DFT results

We ran r2SCAN+rVV10 on Pnma GeSe(001) on P4/nmm CaHI(001) and found that its ideal work of separation is 0.14 J/m², its shortest distance across the interface is 3.53 Å and its interface dipole is 0.12 eV. We ran r2SCAN+rVV10 on Sn3AsO4F3 (R3) and found that its heat of formation is -1.8 eV/atom. We ran r2SCAN+U+rVV10 on BaMnCl4 (I41/amd) and found that its antiferromagnetic ordering temperature is 2.5 K, its T_ord (mean field) is 3.3 K, its ΘCW is -3.3 K, its spin wave (SW) bandwidth WSW is 0.34 meV, its maximum spin-wave velocity is 0.29 km/s and its lowest magnon velocity is 0.17 km/s. We ran HSE06 on Ru2CrSi (Fm-3m) and found that its computed energy band gap is 0.6 eV. We ran AM05 on RbBaBi (P63/mmc) and found that its volume per atom is 42 Å³/atom. We ran r²SCAN on Ru7Si8 (P1) and found that its magnetic moment per atom is 0.0 Bohr magnetons per atom. When SrTb2S4 (Pnma) is calculated with r²SCAN, the Tb 5d orbital occupancy per atom is 1.8, the S 3p orbital occupancy per atom is 4.9 and the occupied S 3p band centre relative to the VBM is -1.80 eV. When WInO4 (Cmmm) (+3% biaxial strain in the (001) plane) is calculated with HSE06, the softest optical mode frequency at q = 0 (negative if unstable) is 107.0 cm^-1.